First-principles data

Task: estimate the r2SCAN+U+rVV10 result for MnSrCl₅ (space group C2/c, #15).
Answer: distance to the next valence band of its spin 0.00 eV

Task: estimate the r²SCAN result for ZnIrSc₃ (space group Cmcm, #63).
Answer: nearest neighbours (Sc–Ir) 2.77 Å and nearest neighbours (Sc–Zn) 2.80 Å

Task: estimate the TASK result for the (110) surface of CrTi2Te4 (space group C2/m) (10.8 Å film).
Answer: magnetic moment 0.86 μB/atom

Task: estimate the HSE result for ScAlO3 (space group Pnma).
Answer: calculated band gap 6.19 eV

Task: estimate the r2SCAN+rVV10 result for BeRbCl₃ (space group Cmc2₁, #36).
Answer: electron effective mass 0.45 m_e

Task: estimate the r²SCAN result for LaNiSi (space group I41md).
Answer: mean Bader basin volume (La) 21.8 Å³, mean Bader basin volume (Ni) 18.0 Å³ and mean Bader basin volume (Si) 21.5 Å³

Task: estimate the HSE result for the C-Li pair (C_O–Li_Ga) in β-Ga₂O₃.
Answer: metastable transition level above valence band (+3/+2) 2.26 eV, metastable transition level below conduction band (+3/+2) 1.93 eV, metastable transition level above valence band (+2/+1) 3.68 eV and metastable transition level below conduction band (+2/+1) 0.51 eV

Task: estimate the r2SCAN shifted to the HSE06 gap result for CuSi₂P₃ (space group Cc, #9).
Answer: calculated onset above band gap 0.90 eV, onset of direct absorption at 10 per μm 2.18 eV, direct absorption at 589 nm 7.2 per μm and efficiency of an ideal solar cell 0.5 μm thick by direct absorption 13.3 %

Q: What does r2SCAN+rVV10 give for monoclinic HfO₂(101̄) deposited on hexagonal ZnO(101̄0)?
A: The work of separation is 1.83 J/m², the shortest distance across is 1.98 Å and the interface dipole is 0.407 eV.

Q: What does r²SCAN give for Co₂Fe (space group Cmmm, #65)?
A: The states at the Fermi level is 0.68 per eV per atom.

Q: What does HSE give for ZnCdSi₂As₄ (space group I4̄, #82) (+2% (100) biaxial strain, out-of-plane dimension fixed)?
A: The mean distance to the nearest neighbour is 2.442 Å, the shortest distance from Zn to its first shell of neighbours is 2.533 Å and the longest distance from Zn to its first shell of neighbours is 2.539 Å.

Task: estimate the r²SCAN result for Al₅Cu₄Pd (space group P4/mmm, #123).
Answer: reflectance (450 nm) 68 %, reflectance (550 nm) 71 %, reflectance (633 nm) 69 % and reflectance (650 nm) 69 %

Task: estimate the HSE06+BSE result for HfSrO₃ (space group Cmcm, #63) (under biaxial strain of +1.5% in the (001) plane).
Answer: binding energy of the lowest direct exciton 0.458 eV and refractive index at 589 nm with excitons 2.100

Task: estimate the AM05 result for alpha-Li₃N (under biaxial strain of +1% in the (0001) plane) (remark: doubtful).
Answer: mean electronic relative permittivity 5.948 and long-wavelength refractive index (mean over directions) 2.439
In experiments on unstrained Li3N (P6/mmm), the refractive index is 2.12 (at 589 nm, only one index listed).

Q: What does r²SCAN give for amorphous zirconium lead oxide (Zr₀.₅₁Pb₀.₄₉O₁.₅₁) (remark: a learned potential made the glass)?
A: The static dielectric constant is 21.6.

Q: What does r²SCAN give for YbNi2 (space group Fd-3m)?
A: The mean Bader basin volume (Yb) is 14.5 Å³ and the mean Bader basin volume (Ni) is 14.7 Å³.

Q: What does r²SCAN give for V3AlB4 (space group Pmmm)?
A: The nearest neighbours (B–B) is 1.74 Å, the nearest neighbours (V–B) is 2.18 Å and the nearest neighbours (Al–B) is 2.29 Å.

Q: What does r2SCAN+rVV10 and r2SCAN give for HgCd4S5 (space group R3m)?
A: The largest longitudinal e is 0.49 C/m², the largest longitudinal d is 10.5 pC/N, the largest shear d is 18.4 pC/N, the size of hydrostatic d is 0.1 pC/N, the largest longitudinal g is 98.1 mV m/N and the largest thickness coupling k2 is 2.5 %.

Q: What does GW (G₀W₀@r2SCAN) give for SrYCuSeS2 (space group Cmcm)?
A: The quasiparticle weight at valence top is 0.74 and the quasiparticle weight at conduction bottom is 0.79.

Task: estimate the r²SCAN result for Ga₂CrS₄ (space group P3̄m1, #164) (under biaxial strain of -1.5% in the (0001) plane).
Answer: density of states within about 0.2 eV of the Fermi level 0.497 states/eV per atom, spin polarisation near the Fermi level 78.74 % and largest spin moment on one atom 3.621 μB

Task: estimate the LC-ωPBE result for ferroelectric Nb₂Bi₂SrO₉ (geometry: r2SCAN).
Answer: calculated least direct gap 8.73 eV
Experimentally, it has a band gap of 3.43 eV (orthorhombic).

Task: estimate the r²SCAN result for Rb3Cm(PO4)2 (space group P-3m1).
Answer: mean Bader basin volume (Rb) 25.5 Å³, mean Bader basin volume (Cm) 17.4 Å³, mean Bader basin volume (P) 2.8 Å³ and mean Bader basin volume (O) 17.1 Å³

Task: estimate the r2SCAN+rVV10 result for NiTa₂TeSe₄ (space group Cmcm, #63).
Answer: states at the Fermi level per eV per atom of its element (Ni 3d) 0.27, states at the Fermi level per eV per atom of its element (Ta 5d) 0.49, states at the Fermi level per eV per atom of its element (Te 5s) 0.003, states at the Fermi level per eV per atom of its element (Te 5p) 0.19 and states at the Fermi level per eV per atom of its element (Se 4p) 0.078

Q: What does r²SCAN give for PbNa (space group I4₁/acd, #142)?
A: The elastic constant (C11) is 30.1 GPa, the elastic constant (C12) is 9.8 GPa, the elastic constant (C13) is 12.6 GPa, the elastic constant (C33) is 31.4 GPa, the elastic constant (C44) is 13.0 GPa and the elastic constant (C66) is 10.7 GPa.

Q: What does r²SCAN give for Ni2PdPt8 (space group C2/m)?
A: The states at the Fermi level is 0.96 per eV per atom.

Q: What does G₀W₀@r2SCAN give for Cd2ZnS3 (space group Cmc21)?
A: The calculated band gap by G0W0 is 2.76 eV.

Task: estimate the r2SCAN+rVV10 result for Bi4TeS5 (space group P21/m).
Answer: magnetic moment 0.00 μB/atom

Q: What does r2SCAN+rVV10 give for HfO₂(010) [Pbca] deposited on tetragonal ZrO₂(001)?
A: The work of separation is 3.68 J/m², the shortest distance across is 2.00 Å and the interface dipole is 0.04 eV.

Q: What does r²SCAN give for Zn₄Ni₂Sc (space group I4/mmm, #139)?
A: The permittivity at 633 nm (ε1) is -3.0 and the permittivity at 633 nm (ε2) is 16.

Q: What does SevenNet-l3i5 (machine-learned potential) give for Ir₆UGe₆ (space group P6/mmm, #191) (remark: not the ground state)?
A: The formation energy is -0.31 eV/atom.

Task: estimate the r²SCAN result for TiNb5Sn2 (space group P-4m2).
Answer: nearest neighbours (Nb–Nb) 2.59 Å, nearest neighbours (Ti–Nb) 2.67 Å and nearest neighbours (Ti–Sn) 2.94 Å

Task: estimate the r²SCAN result for AlCo₄Fe₂Si (space group R3̄m, #166).
Answer: field gradient Vzz (Si) -0.39 ×10²¹ V/m² and field gradient's asymmetry (Si) 0.00